First-principles data

According to optB88-vdW, the intermetallic TiNbMo(11-20) surface (P3m1) (4.5 Å slab) (remark: doubtful: it includes the strain energy of another functional's geometry) has a surface energy of 2.42 J/m².

At the r2SCAN meta-GGA level, the (110) surface of SnGe25Si14 (P-4) (remark: may be polar) shows a surface energy of 1.32 J/m².

According to r2SCAN meta-GGA, the α-dicobalt silicide(100) surface has a surface energy of 2.34 J/m².

At the r2SCAN+rVV10 level, a (11-1)-oriented surface of potassium silver tin selenide K2Ag2SnSe4 (P2/c) shows a surface energy of 0.38 J/m².

According to DFT (PBEsol), the ordered SrNi2Ge0.5Si0.5(10-10) surface (P-3m1) (7.0 Å slab) has a surface energy of 1.60 J/m².

At the r2SCAN meta-GGA level, the intermetallic PtAg5(110) surface (P4/mmm) (6.0 Å slab) shows a surface energy of 1.18 J/m².

According to r2SCAN meta-GGA, the Na2Mg(CO3)2(0001) surface (R-3) (Na termination above CO3) has a surface energy of 0.34 J/m².

According to r2SCAN meta-GGA, a (02-21)-oriented surface of lithium iron germanide LiFe6Ge4 (R-3m) has a surface energy of 1.36 J/m².